Simulation summary

With DFT (r2SCAN), we obtain for Mg5 Sn1 Zn1 (space group P4/mmm, tetragonal) a N(E<sub>F</sub>) of 0.33 per eV per atom.

With r2SCAN+SOC, we obtain for MgHgS2 (space group P3m1) (remark: The undoped crystal's own electrons and holes change the coefficient by 10 μV/K or more up to 10¹⁸ per cm³ at 900 K, and the second set's often at heavier doping and lower temperature too. Those values hang on the gap, and on giving electrons and holes the same relaxation time. r2SCAN usually makes a gap too narrow. HSE06 gives these bands a gap of 1.72 eV) an intrinsic carrier concentration at 600 K of 5.2e+14 cm⁻³ and an intrinsic carrier concentration at 900 K of 4e+16 cm⁻³.

Calculations on As6 Ba4 Cd3 Li2 (space group Cmcm, orthorhombic) with r2SCAN+rVV10 yield a per-atom electron population of the occupied As(4p) states of 4.7 and a mean energy of the filled arsenic 4p states measured from the valence band edge of -1.96 eV.

With r2SCAN+rVV10 with HSE06 band edges, we obtain for the point defect Mg<sub>In</sub> in As1 In3 Se6 (space group P-1, triclinic) (site 2i at 0.35 0.64 0.64, in the growth that favours it most) a formation energy at the VBM for charge state +1 of 0.91 eV, a formation energy at the VBM for charge state 0 of 0.85 eV and a formation energy at the VBM for charge state -1 of 0.89 eV.

Calculations on interfacial F occupying the O site at the Pt(110)/β-Ga<sub>2</sub>O<sub>3</sub>(100) contact (1.89×10¹⁴ per cm²) with hybrid DFT (HSE06) (remark: a lone dopant may differ; an idealized interface; the same calculation in r2SCAN failed its lab check on Si and Ge) yield a ΔSBH for electrons (doped − undoped) of -0.40 eV.

Calculations on Ni4 Pd5 (space group Immm, orthorhombic) (no spin) with DFT (r2SCAN) yield an atomic volume of 13 Å3/atom.

With DFT (r2SCAN), we obtain for TiTaCrCo (space group F-43m) a per-atom electron population of the occupied Ti(3d) states of 2.9, a barycentre of the filled part of the Ti 3d band referenced to the Fermi energy of -1.96 eV, a per-atom electron population of the occupied Ta(5d) states of 4.1, a barycentre of the filled part of the Ta 5d band referenced to the Fermi energy of -2.49 eV, a per-atom electron population of the occupied Cr(3d) states of 5.4 and a barycentre of the filled part of the Cr 3d band referenced to the Fermi energy of -1.34 eV.

Calculations on Ba2PdSbO6 (space group Fm-3m) with DFT (r2SCAN) yield a magnetic moment of 0.0 μB per atom.

Calculations on Mg2 O3 Sr1 (space group Immm, orthorhombic) with DFT (r2SCAN) yield a percent a-axis strain at 1% volumetric strain of 0.43, a relative change in lattice constant b (%) for a volume expansion of 1% of 0.27 and a percent change in lattice parameter c per 1% change in volume of 0.31.

With r2SCAN+rVV10, we obtain for Br2 Cl2 Cu1 K2 (space group Cmmm, orthorhombic) a magnetic moment of 0.0 μB per atom.

Calculations on Na interstitial migration in ordered zinc-blende InGaAs<sub>2</sub> (charge state +1) with RPA+ on r2SCAN's orbitals yield a hopping barrier within the (0 0 1) plane of 0.82 eV.

With hybrid DFT (HSE06), we obtain for a neutral Nb interstitial in InNbO4 (space group Pnc2) (24-atom cell) a calculated widest band gap in the vicinity of the Fermi level of 2.055 eV, a calculated energy gap between occupied and unoccupied states of 0.889 eV, a net spin magnetic moment per cell of 1 μ_B and a maximum site-projected spin moment of 0.299 μ_B.

Calculations on F-43m ZnSe(110) on Fd-3m La2Zr2O7(110) with r2SCAN+rVV10 yield a work of interfacial separation of 0.711 J/m², a minimum distance across the interface d<sub>min</sub> of 1.96 Å and an interfacial dipole of 1.59 eV.

Calculations on Ca<sub>2</sub>AsI (10-14) grown on La<sub>2</sub>SiO<sub>5</sub> (010) with r2SCAN+rVV10 yield a work of interfacial separation of 0.801 J/m², a minimum distance across the interface d<sub>min</sub> of 2.14 Å and an interfacial dipole of 0.318 eV.

Calculations on RbMnScF6 (space group P312) with r2SCAN+U yield a valence band effective density of states N<sub>v</sub> at 300 K of 1.9e+21 cm⁻³, an energy offset ΔE to the next same-spin valence band of 0.00 eV and an absolute VBM↑–VBM↓ separation of 2.95 eV.

Calculations on C1 Ga1 Mo2 (space group R3m, rhombohedral) with SevenNet-0 (machine-learned potential) yield a B<sub>0</sub> of 176 GPa.

Calculations on Ni2 Si3 (space group P6<sub>3</sub>/mmc, hexagonal) with DFT (LDA) yield an average DOS within approximately ±0.2 eV of the Fermi level of 0.269 states/eV per atom.

Calculations on a neutral O interstitial in Ba4Cu3O6Se (space group Im-3m) (28-atom cell, from the pure elements) with r2SCAN+D3(BJ)-ATM yield a formation energy E<sub>f</sub> of -0.8 eV.

Calculations on Br10 Co1 Er6 (space group P-1, triclinic) (at 300 K) with r2SCAN+rVV10 yield an intragranular κ<sub>lat</sub> along the a axis (grain size 100 nm) of 0.86 W/(m K), an intragrain lattice thermal conductivity along b for a grain size of 100 nm of 0.67 W/(m K) and a phonon thermal conductivity in the c direction inside one 100 nm grain of 0.63 W/(m K).

With PBEsol+D3(BJ), we obtain for Au1 Ba2 N1(11-20) (space group R3m, rhombohedral) (7.9 Å film) a surface electron affinity (EA) of 1.3 eV.

Calculations on the interface of GaSb with In<sub>0.8125</sub>Ga<sub>0.1875</sub>As<sub>0.75</sub>Sb<sub>0.25</sub>, (110) orientation, at the in-plane lattice constant of GaSb with HSE06+SOC yield an E<sub>c</sub>(In<sub>0.8125</sub>Ga<sub>0.1875</sub>As<sub>0.75</sub>Sb<sub>0.25</sub>) - E<sub>c</sub>(GaSb) of -0.821 eV, an E<sub>v</sub>(GaSb) - E<sub>v</sub>(In<sub>0.8125</sub>Ga<sub>0.1875</sub>As<sub>0.75</sub>Sb<sub>0.25</sub>) of 0.380 eV, a calculated energy gap of GaSb of 0.593 eV and a calculated energy gap of In<sub>0.8125</sub>Ga<sub>0.1875</sub>As<sub>0.75</sub>Sb<sub>0.25</sub> of 0.152 eV.

With r2SCAN+rVV10, we obtain for Bi2 Eu1 (space group Cmcm, orthorhombic) an atomic volume of 31 Å3/atom.

Calculations on Ga4 Pd1 Ru2 (space group I4/mmm, tetragonal) with DFT (r2SCAN) yield a Ru 4d partial density of states at the Fermi level per eV per Ru atom of 0.70, a Pd 4d partial density of states at the Fermi level per eV per Pd atom of 0.22, a Ga 4s partial density of states at the Fermi level per eV per Ga atom of 0.036 and a Ga 4p partial density of states at the Fermi level per eV per Ga atom of 0.23.

Calculations on Nb1 O6 Sc1 Sr2 (space group P2<sub>1</sub>/c, monoclinic) with DFT (r2SCAN) yield a stiffness matrix element C<sub>44</sub> of 95.3 GPa, a stiffness matrix element C<sub>55</sub> of 92.5 GPa, a stiffness matrix element C<sub>66</sub> of 82.6 GPa, a stiffness matrix element C<sub>15</sub> of -1.3 GPa, a stiffness matrix element C<sub>25</sub> of 1.3 GPa and a stiffness matrix element C<sub>35</sub> of -1.0 GPa.

With r2SCAN+U, we obtain for O5 Ti3 (space group P2/c, monoclinic) (remark: without LO-TO splitting) a highest Γ-point phonon frequency of 792 cm-1.

Calculations on Mn1 O8 Pd2 Zn2 (space group C2/m, monoclinic) with r2SCAN shifted to the HSE06 gap yield an absorption threshold for vertical transitions at α = 1 μm⁻¹ of 2.81 eV, a calculated E<sub>onset</sub> − E<sub>g</sub> of 0.19 eV, an absorption threshold for vertical transitions at α = 10 μm⁻¹ of 3.21 eV, a direct optical absorption coefficient α at λ = 589 nm of 0.00 per μm and a theoretical maximum power conversion efficiency of a 0.5 μm thick solar cell from direct absorption of 6.4 %.

With r2SCAN, for the best-conducting or the mean polarisation, we obtain for Al3 Ge1 Ni2 (space group Pn-3m, cubic) (remark: above a zero of ε1 at 1.93 eV that is too damped to count) a lowest plasmon energy ħω_p (highest-conductivity or averaged polarization) of 17.16 eV.

Calculations on CuGaS<sub>2</sub> (110) grown on Si<sub>3</sub>Ge (112) [diamond structure (110)] with r2SCAN+rVV10 yield a work of separation (WoS) of 2.02 J/m² and a closest atomic contact across the interface of 2.23 Å.

Calculations on PbPu(BO3)2 (space group R-3) with DFT (r2SCAN) yield a conduction-band effective mass of 31.00 m0.

In the lab, AlO(OH) (Pnma) shows a formation enthalpy of -2000 kJ/mol for Al2O3(H2O) (diaspore, 298 K). Calculations on diaspore (AlO(OH)) (space group Pnma) with MS2 yield a formation energy per atom of -2.4 eV per atom.

With r2SCAN+rVV10, we obtain for PtIn<sub>2</sub> (111) grown on InSe (0001) (P6<sub>3</sub>/mmc) (remark: this method failed a lab check: work of separation) a work of interfacial separation of 0.403 J/m².

With r2SCAN+rVV10, we obtain for La4SiBiSe2 (space group P2/m) a B<sub>0</sub> of 63 GPa.